DFT results

[r2SCAN] La-Mg-In compound LaMg2In [P4/mmm, #123]: E_above_hull = 104 meV per atom, energy of cohesion = 2.74 eV/atom, N(EF) = 0.60 per eV per atom, γ_bare = 5.64 mJ/(mol K²), ρ_calc = 4.59 g cm⁻³
[r2SCAN] Mg-Sn compound MgSn2 [I41/amd, #141]: E_above_hull = 135 meV per atom, energy of cohesion = 2.74 eV/atom, N(EF) = 0.45 per eV per atom, γ_bare = 3.18 mJ/(mol K²), ρ_calc = 5.72 g cm⁻³, formation energy with SOC = 0.008 eV/atom